chalcopyrite LiInTe2 [I-42d] by SCAN => volume of the unit cell (16 atoms) 531.0 Å³, volume per atom 33.19 Å³
TiO2 [Fd-3m] by DFT-PBEsol => unit cell volume 579.7 Å³, number of atoms in the cell 24
TiPSe4 [P2/m] by r2SCAN+D3(BJ) => unit cell volume 131.2 Å³, number of atoms in the cell 6
TaNiCuAl [F-43m] by PET-OMAD-S (machine-learned potential) => cell volume V 212.9 Å³, number of atoms in the cell 16, volume per atom 13.31 Å³
Hg3Zn2CdS3Se3 [Cm] by DFT-r2SCAN => volume of the unit cell (Z = 2) 607.6 Å³
BaCaTi2O6 [Fm-3m] by MACE-MPA-0+D3(BJ) (machine-learned potential) => unit cell volume 489.3 Å³, number of formula units Z 4, volume per atom 12.23 Å³
C29H20CoN2O3P [C2] by r2SCAN+rVV10 => unit cell volume (Z = 2) 1191 Å³, volume per atom 10.63 Å³
Ir3Zn [I4/mmm] by DFT-r2SCAN => unit cell volume (Z = 2) 111.8 Å³
double perovskite Sr2AlTaO6 [Fm-3m] by MACE-MPA-0 (machine-learned potential) => unit cell volume 485.8 Å³, number of formula units Z 4
InAl4P5 [I-4m2] by DFT-PBEsol => conventional cell volume 427.2 Å³, number of formula units Z 2, volume per atom 21.36 Å³
1T-TaSe2 by r2SCAN+rVV10 => unit-cell volume (Z = 1) 66.78 Å³
HfTe2 [P63mc] by MACE-MPA-0 (machine-learned potential) => unit cell volume 203.4 Å³, number of formula units Z 2
V6MoMn [P4/mmm] by DFT-r2SCAN => unit cell volume 106.6 Å³, number of formula units Z 1
MgCd2Cl6 [C2/m] by rVV10 => volume of the unit cell 439.3 Å³, number of formula units Z 2
NiIr2O5 [C2/c] by r2SCAN+U => volume of the conventional unit cell (Z = 4) 343.7 Å³
Mg2Cr5C3 [P21/m] by DFT-r2SCAN => volume of the unit cell (Z = 8) 938.4 Å³
Cu2O2S [I-4] by r2SCAN+D4 => conventional cell volume 282.4 Å³, number of formula units Z 4, volume per atom 14.12 Å³
Cd3Zn2STe4 [Imm2] by DFT-r2SCAN => unit cell volume 608.5 Å³, number of formula units Z 2
Fe2Ni8As [C2/m] by DFT-r2SCAN => volume of the unit cell 243.8 Å³, number of formula units Z 2, volume per atom 11.08 Å³
ordered Hf0.5Ti0.5Si [Pmn21] by DFT-PBEsol => conventional cell volume (8 atoms) 124.8 Å³
Ge5SnSiC [Cm] by PET-MAD-S 1.6 (machine-learned potential) => unit cell volume 328.1 Å³, number of atoms in the cell 16
Mn3Se4 [Fd-3m] by DFT-r2SCAN => unit cell volume 1235 Å³, number of formula units Z 8
NaLaZr2O6 [Fm-3m] by DFT-r2SCAN => cell volume V 559.0 Å³, number of formula units Z 4
RbNaS [P4/nmm] by r2SCAN+rVV10 => volume of the unit cell (6 atoms) 163.3 Å³